TiCaBaO₄ (P2₁/c); MPB, on r2SCAN with the gap of HSE06; short-wavelength limit of anomalous group-velocity dispersion in a waveguide: 631 nm